{"compound": "FeNi2Pt9", "space_group": "P4/mmm", "method": "r²SCAN with spin–orbit coupling", "magnetic anisotropy constant [MJ/m³]": -1.37, "magnetic anisotropy energy [meV per magnetic atom]": -0.49, "spin magnetisation [T]": 0.56}
{"compound": "BiSb2", "space_group": "P-3m1", "method": "r²SCAN+rVV10", "permittivity at 633 nm (ε1)": -8.2, "permittivity at 633 nm (ε2)": 45}
{"compound": "La6Co2Pd", "space_group": "P-31m", "method": "r²SCAN+rVV10", "exfoliation energy [meV/Å²]": 55.4, "exfoliation energy [meV/atom]": 264, "exfoliation energy from a better stacking [meV/Å²]": 61.6, "layer states at Fermi level [per eV per atom]": 0.74, "layer work function [eV]": 2.74}
{"compound": "Sr₂GaBi₅", "space_group": "I4mm, tetragonal", "method": "r²SCAN+rVV10", "electrons per atom (filled shells, Ga 4s)": 1.7, "band centre from the Fermi level (filled shells, Ga 4s) [eV]": -5.14, "electrons per atom (filled shells, Ga 4p)": 1.9, "electrons per atom (filled shells, Bi 6s)": 1.9, "band centre from the Fermi level (filled shells, Bi 6s) [eV]": -10.81, "electrons per atom (filled shells, Bi 6p)": 3.5}
{"compound": "La₂MnPt₃Ge₄", "space_group": "P4̄m2, tetragonal", "method": "r²SCAN", "mean Bader charge (La) [e]": 1.63, "mean Bader charge (Mn) [e]": 0.61, "mean Bader charge (Pt) [e]": -1.26, "mean Bader charge (Ge) [e]": -0.02}
{"compound": "CsAuCl3", "space_group": "Pm-3m", "method": "r²SCAN+rVV10", "mean Bader basin volume (Cs) [Å³]": 34.7, "mean Bader basin volume (Au) [Å³]": 18.3, "mean Bader basin volume (Cl) [Å³]": 26.7}
{"compound": "β-B2O3", "space_group": "Cmc21", "method": "r²SCAN", "powder d [pm/V]": 0.67, "largest d with pump and harmonic polarised alike [pm/V]": 0.99, "Miller ratio [pm/V]": 0.098}
{"compound": "Sr₃As₂O", "space_group": "Pbam, orthorhombic", "method": "r²SCAN+rVV10", "energy above hull [meV/atom]": 31, "cohesive energy [eV/atom]": 4.32, "density [g/cm³]": 4.87}